Computed values

orthorhombic GaNi4As in #31 was studied in DFT (r2SCAN), where its calculated density equals 9.02 g/cm³, its signed distance to the hull of all other phases (positive above) equals 40 meV atom⁻¹, its cohesive energy equals 4.31 eV atom⁻¹ and its DOS at the Fermi level equals 0.56 per eV per atom.

Within EAM (force field), L11 PtCu in R-3m is found to have a lowest optical phonon frequency at Γ (imaginary shown as negative) of 93.21 1/cm.

monoclinic Re3Ag2Se6 in #15 was studied in DFT (r2SCAN), where its atomic volume equals 24.6 Å³ per atom.

The (110) surface of TiVGe4 in F222 (8.5 Å film) was studied in DFT (r2SCAN), where its total magnetic moment per atom equals 0.21 μB per atom.

Ru2Ir2B in P63/mmc was studied in DFT (r2SCAN), where its calculated density equals 15.98 g/cm³, its signed distance to the hull of all other phases (positive above) equals 53 meV atom⁻¹, its cohesive energy equals 6.72 eV atom⁻¹ and its DOS at the Fermi level equals 0.77 per eV per atom.

orthorhombic MnHfB4 in #55 (double counting: fixed, kelvin: 600) was studied in PBEsol+DMFT at 600 K with a fixed double counting, paramagnetic, where its energy gap from paramagnetic DMFT equals 0.0 eV, its DMFT quasiparticle mass enhancement m*/mb equals 1.42, its γ_DMFT per f.u. equals 6.8 mJ/(mol K²), its largest long-lived local moment of the paramagnet along a single axis from dynamical mean-field theory equals 0.49 μ_B and its largest DMFT instantaneous local moment m_inst along the spin quantisation axis equals 1.93 μ_B.

Within DFT-PBEsol, trigonal Bi2CdO6 in #162 is found to have a calculated density of 8.168 g/cm³, a mean nearest-neighbour distance of 2.149 Å, a cell parameter a of 5.558 Å, a c lattice constant of 4.759 Å and an avg. NN distance at the Bi site (6 neighbors) of 2.126 Å.

Within DFT-PBEsol, cubic ReO3 (under 10 GPa pressure) is found to have a lowest optical phonon frequency at Γ (imaginary shown as negative) of 362.0 1/cm.

GaAlN2 in P4/mmm (-2% uniaxial strain along [001]) was studied in DFT-PBEsol, where its E_strain equals 3.526 meV atom⁻¹ and its uniaxial stress σ (positive in tension) equals -6.437 GPa.

Within r²SCAN+rVV10, Bi2InS4Cl in C2/m is found to have a static dielectric constant ε0 of 39.3.

Within DFT (r2SCAN), orthorhombic FeAsSe in #31 is found to have a formation energy from the elements of -0.23 eV atom⁻¹.

Within PET-OMAD-S (machine-learned potential), MoVC2 in P-3m1 is found to have an elastic stiffness c44 of 233.8 GPa, a VRH Poisson's ratio of 0.223, an isotropic aggregate VP of 9.069 km/s, an isotropic aggregate VS of 5.418 km/s and a Debye characteristic temperature from elastic data of 839.8 K.

NaTbSiO4 in Pnma was studied in DFT (r2SCAN) (remark: 4f moments left out), where its total magnetic moment per atom equals 0.00 μB per atom.

Within DFT (LDA), FeNbSb half-Heusler is found to have an atomic volume of 16.5 Å³ per atom.

orthorhombic Fe2Sc3Si3 in #63 was studied in DFT-PBEsol, where its formation energy from the elements equals -0.82 eV atom⁻¹.

Within r²SCAN+rVV10, hexagonal ScCuO3 in #194 is found to have a total magnetic moment per atom of 0.05 μB per atom.

monoclinic Cr5F13 in #12 (transition: Néel) was studied in r²SCAN+U linear response, where its linear-response MFA antiferromagnetic transition temperature T_N equals 963 K, its Curie-Weiss temperature from linear response equals -539 K and its spin-wave bandwidth (linear response) equals 85 meV.

Within PBE force theorem, orthorhombic IrCo3Ta in #65 (transition: Curie) is found to have a Curie-Weiss temperature ΘCW from force-theorem exchange parameters of 883 K, a magnon bandwidth from the magnetic force theorem of 573 meV and a spin-wave stiffness D from the magnetic force theorem of 183 meV Å².

orthorhombic Al3B5N8 in #25 (under 6 GPa pressure) was studied in HSE06@PBE, where its calculated lowest direct band-gap energy E_dir equals 5.235 eV.

rhombohedral TiCaO3 in #161 was studied in DFT (r2SCAN), where its highest piezoelectric coupling k² for thickness-longitudinal vibration equals 31.1 %, its largest d33 over all crystal orientations equals 40.5 pC/N, its highest longitudinal piezoelectric stress constant equals 6.01 C/m², its largest transverse piezoelectric stress coefficient e31,f of a film clamped in plane equals 4.26 C/m², its maximum piezoelectric voltage constant g33 equals 58.4 mV m/N and its highest thin-film figure of merit for energy harvesting (e31,f²/ε) equals 24.3 GPa.

In in I4/mmm (+2.4% uniaxial strain along [100]) was studied in DFT-PBEsol (remark: doubtful: the k-mesh, or the interpolation on it, may be too coarse), where its mean nearest-neighbour distance equals 3.272 Å and its mean transverse strain ε_trans equals -1.084 %.

trigonal AgScSe2 in #164 (+0.75% equibiaxial strain in (0001)) was studied in DFT-PBEsol, where its cell parameter a equals 3.886 Å, its c lattice constant equals 6.418 Å, its calculated density equals 6.149 g/cm³, its mean nearest-neighbour distance equals 2.736 Å, its shortest Sc–neighbor distance in the first coordination shell equals 2.714 Å and its longest Sc–neighbour distance in the first coordination sphere equals 2.714 Å. Experiment gives unstrained AgScSe2 (orthorhombic, AgErSe2 type, P212121) a density of 5.33 g/cm³ (X-ray density).

Within SevenNet-0 (machine-learned potential), monoclinic CdZnAg8Mg2Li4 in #10 is found to have an atomic volume of 17.3 Å³ per atom.

Within HSE06@PBE, monoclinic SnPbK2O3 in #5 (+2% equibiaxial strain in (001)) (remark: doubtful: the step to a band edge, which was taken from another method's bands, may not hold here) is found to have a calculated VBM–CBM gap of 1.94 eV.

BaInGa3 in I-4m2 was studied in DFT (r2SCAN), where its calculated density equals 6.33 g/cm³, its signed distance to the hull of all other phases (positive above) equals 18 meV atom⁻¹, its cohesive energy equals 3.08 eV atom⁻¹ and its DOS at the Fermi level equals 0.17 per eV per atom.

tetragonal ordered Zr0.5Ti0.5N in #123 (1/1 SL) was studied in DFT (r2SCAN), where its (ρλ)_c equals 6.341 10⁻¹⁶ Ω m².

Within HSE06@PBE, a S substitutional on Se in rhombohedral Tl3AsSe3 in #160 (substituted fraction x = 1/12) is found to have a calculated max. energy gap near EF of 1.314 eV and a calculated HOMO-LUMO gap of 1.314 eV. Experiment gives undoped Tl3AsSe3 (R3m) a band gap of 1.3 eV.

ScIr2In in P4/mmm was studied in DFT-PBEsol, where its calculated density equals 13.83 g/cm³ and its DOS at the Fermi level equals 0.34 per eV per atom.

Within rigid-ion Morse (force field), trigonal Ti2ZrSr2BaO9 in #164 is found to have an atomic volume of 13.0 Å³ per atom.

C15 ZrZn2 in Fd-3m (-3% uniaxial strain along [001], other dimensions held) was studied in DFT (LDA), where its density of states within about 0.2 eV of the Fermi energy equals 1.163 states/eV per atom, its E_strain equals 9.507 meV atom⁻¹ and its uniaxial stress σ (positive in tension) equals -7.064 GPa.

Within DFT (r2SCAN), rocksalt ScN (+1.5% equibiaxial strain in (001)) is found to have a lowest optical phonon frequency at Γ (imaginary shown as negative) of 251.6 1/cm.

orthorhombic ZnPtMn in #62 was studied in DFT (r2SCAN), where its calculated density equals 12.08 g/cm³, its signed distance to the hull of all other phases (positive above) equals 23 meV atom⁻¹, its cohesive energy equals 4.01 eV atom⁻¹ and its DOS at the Fermi level equals 0.25 per eV per atom.